First-principles data

SrRh₂Ga₉ [P6/mmm] / DFT (r2SCAN) / states at the Fermi level per eV per atom of its element (Sr 4d) 0.15 / states at the Fermi level per eV per atom of its element (Rh 4d) 0.13 / states at the Fermi level per eV per atom of its element (Ga 4s) 0.022 / states at the Fermi level per eV per atom of its element (Ga 4p) 0.11
CuAu5Al4 [Immm] / DFT (r2SCAN) / states at the Fermi level per eV per atom of its element (Cu 3d) 0.068 / states at the Fermi level per eV per atom of its element (Au 5d) 0.070 / states at the Fermi level per eV per atom of its element (Al 3p) 0.29
Sc₃Pt₂Zn₃ [P6̄2m] / DFT (r2SCAN) / states at the Fermi level per eV per atom of its element (Sc 3d) 0.89 / states at the Fermi level per eV per atom of its element (Pt 5d) 0.14 / states at the Fermi level per eV per atom of its element (Zn 3d) 0.008
Ti3Mn [Cmcm] / DFT (r2SCAN) / states at the Fermi level per eV per atom of its element (Ti 3d) 0.60 / states at the Fermi level per eV per atom of its element (Mn 3d) 0.78
ScHf5Zn6 [Immm] / DFT (r2SCAN) / states at the Fermi level per eV per atom of its element (Sc 3d) 1.01 / states at the Fermi level per eV per atom of its element (Hf 5d) 0.89 / states at the Fermi level per eV per atom of its element (Zn 3d) 0.012
ScHfIr4Si2 [Amm2] / DFT (r2SCAN) / states at the Fermi level per eV per atom of its element (Sc 3d) 0.45 / states at the Fermi level per eV per atom of its element (Hf 5d) 0.51 / states at the Fermi level per eV per atom of its element (Ir 5d) 0.64 / states at the Fermi level per eV per atom of its element (Si 3p) 0.19
Pd₂Se₃ [C2/m] / DFT (r2SCAN) / states at the Fermi level per eV per atom of its element (Pd 4d) 0.28 / states at the Fermi level per eV per atom of its element (Se 4p) 0.32
Ba₅Rh₂O₉ [P321] / DFT (r2SCAN) / states at the Fermi level per eV per atom of its element (Ba 5d) 0.063 / states at the Fermi level per eV per atom of its element (Rh 4d) 1.57 / states at the Fermi level per eV per atom of its element (O 2p) 0.31
CrRuRh₂ [I4/mmm] / DFT (r2SCAN) / states at the Fermi level per eV per atom of its element (Cr 3d) 0.59 / states at the Fermi level per eV per atom of its element (Ru 4d) 0.81 / states at the Fermi level per eV per atom of its element (Rh 4d) 0.49
Y2ScAl2 [P4/mbm] / DFT (r2SCAN) / states at the Fermi level per eV per atom of its element (Y 4d) 0.91 / states at the Fermi level per eV per atom of its element (Sc 3d) 0.98 / states at the Fermi level per eV per atom of its element (Al 3p) 0.42
Sc3TaIr4 [I4/mmm] / DFT (r2SCAN) / states at the Fermi level per eV per atom of its element (Sc 3d) 0.32 / states at the Fermi level per eV per atom of its element (Ta 5d) 0.79 / states at the Fermi level per eV per atom of its element (Ir 5d) 0.54
Sr2Ni4GeP3 [P4mm] / DFT (r2SCAN) / states at the Fermi level per eV per atom of its element (Sr 4d) 0.39 / states at the Fermi level per eV per atom of its element (Ni 3d) 0.71 / states at the Fermi level per eV per atom of its element (Ge 4s) 0.049 / states at the Fermi level per eV per atom of its element (Ge 4p) 0.38 / states at the Fermi level per eV per atom of its element (P 3p) 0.49